According to r2SCAN, Ag<sub>2</sub>CuSiS<sub>4</sub> [I-4, tetragonal] has a normalized volume derivative of the magnetic moment, (V/M)(dM/dV) of 2.47 and a bulk modulus −V(∂P/∂V) of 70.9 GPa.
According to r2SCAN, Ca<sub>5</sub>LaMg<sub>4</sub> [P4/mmm, tetragonal] has a normalized volume derivative of the magnetic moment, (V/M)(dM/dV) of 0.39 and a bulk modulus −V(∂P/∂V) of 24.6 GPa.
According to r2SCAN, Cr4Ga [I4/m] has a normalized volume derivative of the magnetic moment, (V/M)(dM/dV) of 1.63 and a bulk modulus −V(∂P/∂V) of 106 GPa.
At the r2SCAN level, tau-V<sub>2</sub>Co<sub>21</sub>B<sub>6</sub> shows a normalized volume derivative of the magnetic moment, (V/M)(dM/dV) of 1.92 and a bulk modulus −V(∂P/∂V) of 234 GPa.
According to r2SCAN, Mn<sub>3</sub>Au<sub>11</sub> [C2/m, monoclinic] has a normalized volume derivative of the magnetic moment, (V/M)(dM/dV) of 0.25 and a bulk modulus −V(∂P/∂V) of 141 GPa.
According to r2SCAN, CrRuIr<sub>2</sub> [Pmm2, orthorhombic] has a normalized volume derivative of the magnetic moment, (V/M)(dM/dV) of 2.97 and a bulk modulus −V(∂P/∂V) of 290 GPa.
At the r2SCAN level, Fe<sub>5</sub>GaGe<sub>2</sub> [I4/mmm, tetragonal] shows a normalized volume derivative of the magnetic moment, (V/M)(dM/dV) of 0.71 and a bulk modulus −V(∂P/∂V) of 135 GPa.
At the r2SCAN level, NbFe<sub>2</sub>B<sub>4</sub> [Immm, orthorhombic] shows a normalized volume derivative of the magnetic moment, (V/M)(dM/dV) of 2.26 and a bulk modulus −V(∂P/∂V) of 242 GPa.
At the r2SCAN level, RuRhPt<sub>4</sub> [P4/mmm, tetragonal] shows a normalized volume derivative of the magnetic moment, (V/M)(dM/dV) of 2.74 and a bulk modulus −V(∂P/∂V) of 271 GPa.
At the r2SCAN level, NiRh<sub>3</sub>Pt<sub>4</sub> [I4/mmm, tetragonal] shows a normalized volume derivative of the magnetic moment, (V/M)(dM/dV) of 3.29 and a bulk modulus −V(∂P/∂V) of 250 GPa.
According to r2SCAN+rVV10, V<sub>2</sub>WTe<sub>6</sub> [C2/m, monoclinic] has a normalized volume derivative of the magnetic moment, (V/M)(dM/dV) of 1.52 and a bulk modulus −V(∂P/∂V) of 28.1 GPa.
According to r2SCAN, Er<sub>2</sub>CoAl<sub>3</sub> [P6<sub>3</sub>/mmc, hexagonal] (remark: 4f moments left out) has a normalized volume derivative of the magnetic moment, (V/M)(dM/dV) of 2.77 and a bulk modulus −V(∂P/∂V) of 91.9 GPa.
According to r2SCAN, La<sub>2</sub>Zn<sub>3</sub>Ge [Pmm2, orthorhombic] has a normalized volume derivative of the magnetic moment, (V/M)(dM/dV) of 0.40 and a bulk modulus −V(∂P/∂V) of 64.6 GPa.
According to r2SCAN, Hf3Fe2Si3 [Cmcm] has a normalized volume derivative of the magnetic moment, (V/M)(dM/dV) of 2.15 and a bulk modulus −V(∂P/∂V) of 158 GPa.
According to r2SCAN+rVV10, gadolinium arsenide [Fm-3m, cubic] has a normalized volume derivative of the magnetic moment, (V/M)(dM/dV) of 0.02 and a bulk modulus −V(∂P/∂V) of 80.1 GPa.
According to r2SCAN, Fe<sub>5</sub>CoPt<sub>4</sub> [Pmmm, orthorhombic] has a normalized volume derivative of the magnetic moment, (V/M)(dM/dV) of 0.38 and a bulk modulus −V(∂P/∂V) of 209 GPa.
According to r2SCAN, Zr<sub>4</sub>MnZn<sub>3</sub> [P4/mmm, tetragonal] has a normalized volume derivative of the magnetic moment, (V/M)(dM/dV) of 1.55 and a bulk modulus −V(∂P/∂V) of 99.8 GPa.
At the r2SCAN level, YFe<sub>2</sub>B<sub>2</sub> [I4/mmm, tetragonal] shows a normalized volume derivative of the magnetic moment, (V/M)(dM/dV) of 0.11 and a bulk modulus −V(∂P/∂V) of 132 GPa.
At the r2SCAN level, CrNi<sub>6</sub>Ag [P4/mmm, tetragonal] shows a normalized volume derivative of the magnetic moment, (V/M)(dM/dV) of 2.18 and a bulk modulus −V(∂P/∂V) of 181 GPa.
According to r2SCAN, Y<sub>2</sub>TiPt<sub>4</sub>Al<sub>3</sub> [P-4m2, tetragonal] has a normalized volume derivative of the magnetic moment, (V/M)(dM/dV) of 2.29.
At the r2SCAN level, Ni<sub>4</sub>Au<sub>3</sub> [I4/mmm, tetragonal] shows a normalized volume derivative of the magnetic moment, (V/M)(dM/dV) of 1.34 and a bulk modulus −V(∂P/∂V) of 171 GPa.
At the r2SCAN level, Ta<sub>3</sub>MoMn<sub>2</sub> [P4/mmm, tetragonal] shows a normalized volume derivative of the magnetic moment, (V/M)(dM/dV) of 11.5 and a bulk modulus −V(∂P/∂V) of 242 GPa.
At the r2SCAN level, Ti<sub>2</sub>TaIr [P4<sub>2</sub>/mmc, tetragonal] shows a normalized volume derivative of the magnetic moment, (V/M)(dM/dV) of 1.86 and a bulk modulus −V(∂P/∂V) of 204 GPa.
According to r2SCAN, TaFe4Ga [F-43m] has a normalized volume derivative of the magnetic moment, (V/M)(dM/dV) of 1.61 and a bulk modulus −V(∂P/∂V) of 163 GPa.
According to r2SCAN, FeNiGa [P3m1, trigonal] has a normalized volume derivative of the magnetic moment, (V/M)(dM/dV) of 0.78 and a bulk modulus −V(∂P/∂V) of 171 GPa.
According to r2SCAN+U, Fe<sub>3</sub>TiO<sub>6</sub> [P1, triclinic] has a normalized volume derivative of the magnetic moment, (V/M)(dM/dV) of 0.10 and a bulk modulus −V(∂P/∂V) of 200 GPa.
At the r2SCAN level, Ca<sub>2</sub>Mn<sub>3</sub>CuGe<sub>4</sub> [P-4m2, tetragonal] shows a normalized volume derivative of the magnetic moment, (V/M)(dM/dV) of 0.52 and a bulk modulus −V(∂P/∂V) of 71.5 GPa.
According to r2SCAN, La3CoSi3 [C2/m] has a normalized volume derivative of the magnetic moment, (V/M)(dM/dV) of 1.31 and a bulk modulus −V(∂P/∂V) of 61.5 GPa.
According to r2SCAN, Fe2Si3 [P-4c2] has a normalized volume derivative of the magnetic moment, (V/M)(dM/dV) of 22.7 and a bulk modulus −V(∂P/∂V) of 163 GPa.
At the r2SCAN level, Zr<sub>2</sub>FeIr [Fm-3m, cubic] shows a normalized volume derivative of the magnetic moment, (V/M)(dM/dV) of 1.95 and a bulk modulus −V(∂P/∂V) of 168 GPa.
At the r2SCAN level, Ca<sub>2</sub>YNi<sub>9</sub> [R-3m, rhombohedral] shows a normalized volume derivative of the magnetic moment, (V/M)(dM/dV) of 1.65 and a bulk modulus −V(∂P/∂V) of 125 GPa.
At the r2SCAN level, Y<sub>3</sub>Co<sub>7</sub>Ga<sub>2</sub> [R-3m, rhombohedral] shows a normalized volume derivative of the magnetic moment, (V/M)(dM/dV) of 1.20 and a bulk modulus −V(∂P/∂V) of 119 GPa.